CuBSe$_2$ [Pna2$_1$, orthorhombic] / HSE06 / ε$_{inf}$ 7.58 / frequency of the softest optical mode at the Brillouin-zone center 71 cm^-1 / highest Γ-point phonon frequency including LO–TO splitting 659 cm^-1
PbSn4Te5 [R-3m] / PBEsol / volume 32 Å³/atom
PaAuBr$_6$ [P$\bar{1}$, triclinic] / r2SCAN+rVV10 / volume 33 Å³/atom
Tl2Ba3UO9 [P-3m1] / r2SCAN / E$_f$ -2.4 eV/atom
ordered Cd$_{0.25}$Hg$_{0.25}$Zn$_{0.5}$Se [P3m1, trigonal], at 6 GPa / PET-OMat-S (machine-learned potential) / minimum optical phonon frequency ω$_{min}$ at the Γ point (imaginary modes negative) 13.43 cm^-1
ZnAuYLa [P4mm, tetragonal] / r2SCAN / ρλ product along the least favorable axis 26.9 ×10⁻¹⁶ Ω m² / transport spin polarisation -13 %
C$_7$H$_{16}$F$_3$NO$_3$S [P$\bar{1}$, triclinic] / r2SCAN+rVV10 / V$_{zz}$(N) 1.95 ×10²¹ V/m² / EFG asymmetry (N) 0.83 / N quadrupolar coupling constant C$_Q$ (absolute value) 0.965 MHz / highest zero-field quadrupole resonance frequency of the N nuclei 0.923 MHz / V$_{zz}$(S) 2.55 ×10²¹ V/m² / EFG asymmetry (S) 0.53
Bi2OF4 [C2/c] / HSE06 / ε$_{inf}$ 3.64 / n 1.91 / optical birefringence 0.062 / sub-gap reflectivity R 0.098 / electronic polarizability volume 11.0 Å³ per formula unit
BiPd$_4$As [P2$_1$/m, monoclinic] / r2SCAN / density of states at the Fermi energy including spin-orbit interaction 0.45 per eV per atom
RhCoV$_2$ [P4/mmm, tetragonal] / r2SCAN / rigidity modulus 81.1 GPa / modulus of elasticity in tension 217 GPa / Poisson's ratio 0.34 / density 8.70 g/cm³ / incompressibility K 220 GPa / universal anisotropy factor A$_U$ 0.99
Fe$_2$ZnAc$_3$O$_9$ [P$\bar{3}$m1, trigonal] / HSE06 / magnitude of the largest Fe magnetic moment within atomic spheres 3.77 μB
Sn$_2$ZnAs$_3$ [Cc, monoclinic] / r2SCAN+rVV10 / average Zn Bader charge 0.57 e / average Sn Bader charge 0.73 e / average As Bader charge -0.68 e